Q: What does r2SCAN give for monoclinic Lu2O3 [C2/m]?
A: The energy separation to the next conduction band at the CBM is 0.96 eV, the smallest energy separation to the next band among states near the valence band maximum is 0.00 eV, the hole effective mass in the lightest direction is 1.98 mₑ, the maximum eigenvalue of the hole effective-mass tensor is 4.52 mₑ, the energy separation between the VBM and the opposite-spin valence band edge is 0.00 eV and the VB1–VB2 splitting at the VBM is 0.06 eV.